{"compound": "Na2Ga2GeS6", "space_group": "#43", "method": "r2SCAN", "stiffness coefficient c11 [GPa]": 64.5, "stiffness coefficient c12 [GPa]": 20.0, "stiffness coefficient c13 [GPa]": 28.6, "stiffness coefficient c22 [GPa]": 51.7, "stiffness coefficient c23 [GPa]": 13.8, "stiffness coefficient c33 [GPa]": 34.2}
{"compound": "Ba3CdTa2O9", "space_group": "P-3m1", "method": "r2SCAN", "stiffness coefficient c11 [GPa]": 249, "stiffness coefficient c12 [GPa]": 94.9, "stiffness coefficient c13 [GPa]": 96.0, "stiffness coefficient c33 [GPa]": 244, "stiffness coefficient c44 [GPa]": 70.1, "stiffness coefficient c14 [GPa]": -0.7}
{"compound": "RhPTe", "space_group": "#198", "method": "r2SCAN", "stiffness coefficient c11 [GPa]": 307, "stiffness coefficient c12 [GPa]": 58.4, "stiffness coefficient c44 [GPa]": 78.1}
{"compound": "CaFeSiO5", "space_group": "#15", "method": "r2SCAN+U", "remark": "elastically unstable", "stiffness coefficient c46 [GPa]": 7.0}
{"compound": "Cs2S2O3·H2O", "space_group": "C2/m", "method": "r2SCAN", "stiffness coefficient c44 [GPa]": 8.4, "stiffness coefficient c55 [GPa]": 6.6, "stiffness coefficient c66 [GPa]": 7.6, "stiffness coefficient c15 [GPa]": -4.0, "stiffness coefficient c25 [GPa]": 3.2, "stiffness coefficient c35 [GPa]": -3.8}
{"compound": "scheelite-type LiBiF4", "method": "r2SCAN", "stiffness coefficient c16 [GPa]": 11.1}
{"compound": "CoRu4Ir", "space_group": "#38", "method": "r2SCAN", "stiffness coefficient c11 [GPa]": 619, "stiffness coefficient c12 [GPa]": 174, "stiffness coefficient c13 [GPa]": 182, "stiffness coefficient c22 [GPa]": 567, "stiffness coefficient c23 [GPa]": 194, "stiffness coefficient c33 [GPa]": 554}
{"compound": "Ba2Pt6SnB", "space_group": "#166", "method": "r2SCAN", "stiffness coefficient c11 [GPa]": 141, "stiffness coefficient c12 [GPa]": 84.7, "stiffness coefficient c13 [GPa]": 111, "stiffness coefficient c33 [GPa]": 180, "stiffness coefficient c44 [GPa]": 47.6, "stiffness coefficient c14 [GPa]": -9.4}
{"compound": "molybdenum dioxydibromide", "space_group": "#9", "method": "r2SCAN+rVV10", "stiffness coefficient c11 [GPa]": 31.6, "stiffness coefficient c12 [GPa]": 10.6, "stiffness coefficient c13 [GPa]": 11.3, "stiffness coefficient c22 [GPa]": 76.8, "stiffness coefficient c23 [GPa]": 42.8, "stiffness coefficient c33 [GPa]": 66.9}
{"compound": "(NO2)BF4", "space_group": "#14", "method": "r2SCAN+rVV10", "stiffness coefficient c46 [GPa]": -2.5}
{"compound": "HgIn4Te3", "space_group": "#13", "method": "r2SCAN+rVV10", "stiffness coefficient c46 [GPa]": 8.5}
{"compound": "SrCaPtAu", "space_group": "#38", "method": "r2SCAN", "stiffness coefficient c11 [GPa]": 85.5, "stiffness coefficient c12 [GPa]": 43.5, "stiffness coefficient c13 [GPa]": 49.7, "stiffness coefficient c22 [GPa]": 72.5, "stiffness coefficient c23 [GPa]": 33.5, "stiffness coefficient c33 [GPa]": 92.9}